When Sn₄Au₃CuSb₄ (#215) is calculated with SevenNet-0 (machine-learned potential), the highest zone-centre vibration of the computed cell is 102.0 cm⁻¹ and the energy of mixing from AuSnSb and CuSnSb in the F-43m structure is 1.369 meV/atom.

We ran PET-MAD-S 1.6 (machine-learned potential) on Zn₂CdS₃ (#9) and found that its highest zone-centre vibration of the computed cell is 326.0 cm⁻¹.